Simulation summary

Crystal  Symmetry  Case  Method  Remark  Result
Tl2Pt2O7  Fd-3m  holes  r2SCAN+SOC  The undoped crystal's own electrons and holes change the coefficient by 10 μV/K or more up to 10¹⁹ per cm³ at 900 K, and the second set's often at heavier doping and lower temperature too. Those values hang on the gap, and on giving electrons and holes the same relaxation time. r2SCAN usually makes a gap too narrow. HSE06 gives these bands a gap of 1.70 eV  maximum PF/τ at 300 K 4.5 ×10¹⁰ W/(m K² s); maximum PF/τ at 600 K 12 ×10¹⁰ W/(m K² s); maximum PF/τ at 900 K 21 ×10¹⁰ W/(m K² s)
Sr2CaTeO6  P21/c  electrons  r2SCAN+SOC  -  maximum PF/τ at 300 K 5.0 ×10¹⁰ W/(m K² s); maximum PF/τ at 600 K 15 ×10¹⁰ W/(m K² s); maximum PF/τ at 900 K 25 ×10¹⁰ W/(m K² s)
WTeO6  R-3  holes  HSE06+SOC  -  maximum PF/τ at 300 K 20 ×10¹⁰ W/(m K² s); maximum PF/τ at 600 K 41 ×10¹⁰ W/(m K² s); maximum PF/τ at 900 K 55 ×10¹⁰ W/(m K² s)
Mg4Se3S  R3m, #160  free carriers (electrons)  r2SCAN+SOC  -  maximum PF/τ at 300 K 4.5 ×10¹⁰ W/(m K² s); maximum PF/τ at 600 K 15 ×10¹⁰ W/(m K² s); maximum PF/τ at 900 K 30 ×10¹⁰ W/(m K² s)
ZnBa2TeO6  R-3m, #166  free holes  HSE06+SOC  -  maximum PF/τ at 300 K 22 ×10¹⁰ W/(m K² s); maximum PF/τ at 600 K 27 ×10¹⁰ W/(m K² s); maximum PF/τ at 900 K 28 ×10¹⁰ W/(m K² s)
BiGeF5  P1, #1  free holes  HSE06+SOC  -  maximum PF/τ at 300 K 8.1 ×10¹⁰ W/(m K² s); maximum PF/τ at 600 K 11 ×10¹⁰ W/(m K² s); maximum PF/τ at 900 K 12 ×10¹⁰ W/(m K² s)
SnAg2Se3  Imm2, #44  free carriers (electrons)  r2SCAN+SOC  The undoped crystal's own electrons and holes change the coefficient by 10 μV/K or more up to 10¹⁹ per cm³ at 300 K, up to 10²⁰ at 600 K and up to 10²⁰ at 900 K, and the second set's often at heavier doping and lower temperature too. Those values hang on the overlap, and on giving electrons and holes the same relaxation time. r2SCAN can close a real gap  peak thermoelectric power factor per relaxation time at 600 K for a thermopower magnitude of 100 μV/K or more 17 ×10¹⁰ W/(m K² s)
ThNCl  P4/nmm, #129  free carriers (electrons)  r2SCAN+SOC  -  maximum PF/τ at 300 K 3.6 ×10¹⁰ W/(m K² s); maximum PF/τ at 600 K 9.7 ×10¹⁰ W/(m K² s); maximum PF/τ at 900 K 17 ×10¹⁰ W/(m K² s)
Nb2CaF12  C2, #5  free holes  HSE06+SOC  The holes are so heavy that they may hop rather than move in bands, which the calculation assumes  maximum PF/τ at 300 K 3.4 ×10¹⁰ W/(m K² s); maximum PF/τ at 600 K 3.9 ×10¹⁰ W/(m K² s); maximum PF/τ at 900 K 4.1 ×10¹⁰ W/(m K² s)
Sm2SCl4  C2/c, #15  free carriers (electrons)  r2SCAN+SOC  -  maximum PF/τ at 300 K 18 ×10¹⁰ W/(m K² s); maximum PF/τ at 600 K 27 ×10¹⁰ W/(m K² s); maximum PF/τ at 900 K 27 ×10¹⁰ W/(m K² s)
Sr2ZnWO6  P21/c  holes  HSE06+SOC  -  maximum PF/τ at 300 K 34 ×10¹⁰ W/(m K² s); maximum PF/τ at 600 K 56 ×10¹⁰ W/(m K² s); maximum PF/τ at 900 K 61 ×10¹⁰ W/(m K² s)
Cd2SeS  I-42d, #122  free holes  HSE06+SOC  -  peak thermoelectric power factor per relaxation time at 300 K for a thermopower magnitude of 100 μV/K or more 7.9 ×10¹⁰ W/(m K² s)
YAl2N3  Cmc21  holes  r2SCAN+SOC  -  peak thermoelectric power factor per relaxation time at 300 K for a thermopower magnitude of 100 μV/K or more 7.6 ×10¹⁰ W/(m K² s)
Ge2P2S6  Pc, #7  free holes  HSE06+SOC  -  maximum PF/τ at 300 K 11 ×10¹⁰ W/(m K² s); maximum PF/τ at 600 K 21 ×10¹⁰ W/(m K² s); maximum PF/τ at 900 K 23 ×10¹⁰ W/(m K² s)
antiperovskite TlSm3C  -  free carriers (electrons)  r2SCAN+SOC  The undoped crystal's own electrons and holes change the coefficient by 10 μV/K or more up to 10²⁰ per cm³ at 300 K, up to 10²¹ at 600 K and up to 10²¹ at 900 K, and the second set's often at heavier doping and lower temperature too. Those values, of which some even have their sign reversed, hang on the overlap, and on giving electrons and holes the same relaxation time. r2SCAN can close a real gap. In the DFT code and without spin-orbit coupling, HSE06 gives these bands no gap  maximum PF/τ at 300 K 9.7 ×10¹⁰ W/(m K² s); maximum PF/τ at 600 K 18 ×10¹⁰ W/(m K² s); maximum PF/τ at 900 K 17 ×10¹⁰ W/(m K² s)
Ag2P2O5F2  C2/c, #15  free holes  r2SCAN+SOC  The holes are so heavy that they may hop rather than move in bands, which the calculation assumes  maximum PF/τ at 300 K 8.4 ×10¹⁰ W/(m K² s); maximum PF/τ at 600 K 11 ×10¹⁰ W/(m K² s); maximum PF/τ at 900 K 11 ×10¹⁰ W/(m K² s)